DFT results

| crystal | space group | functional | remark | result |
|---|---|---|---|---|
| Ni₃Zr₂Pb₂O₈ | I4/mmm, tetragonal | MACE-MPA-0 (machine-learned potential) | doubtful: it relaxed to a cell whose proportions differ from the given one's by over 8% | unit cell volume 481.0 Å³; number of formula units Z 2; volume per atom 16.03 Å³ |
| Li2SnGeTe4 | Cm | DFT-LDA | - | cell volume 445.0 Å³; number of atoms in the cell 16; volume per atom 27.81 Å³ |
| Sr3Pt2Bi4 | C2/m | r2SCAN+rVV10 | - | cell volume V (18 atoms) 526.7 Å³ |
| triclinic copper tungstate | P1̄, triclinic | r2SCAN+rVV10 | - | conventional cell volume 131.0 Å³; number of atoms in the cell 12 |
| Cr₃Nb₃N | Fd3̄m, cubic | r2SCAN meta-GGA | - | unit cell volume (112 atoms) 1505 Å³ |
| CuBO₂ | I4̄2d, tetragonal | MS0 | - | unit cell volume 128.3 Å³; number of atoms in the cell 16 |
| BiAsO₃ | P2₁/m, monoclinic | r2SCAN+rVV10 | - | unit-cell volume (10 atoms) 139.6 Å³; volume per atom 13.96 Å³ |
| CdAg₂SiSTe₃ | P1, triclinic | HSE06 hybrid DFT | - | volume of the unit cell 467.1 Å³; number of atoms in the cell 16 |
| PaO₄B | C2/m, monoclinic | r2SCAN+rVV10 | - | unit cell volume (Z = 4) 345.4 Å³ |
| ScCsF₄ | Ama2, orthorhombic | r2SCAN meta-GGA | - | unit-cell volume (72 atoms) 1379 Å³ |
| ScAgP₂S₆ | P3̄1c, trigonal | r2SCAN+rVV10 | - | cell volume V (20 atoms) 424.8 Å³ |
| NbAu₃Te₄ | P3̄m1, trigonal | r2SCAN+rVV10 | - | unit cell volume 202.4 Å³; number of atoms in the cell 8 |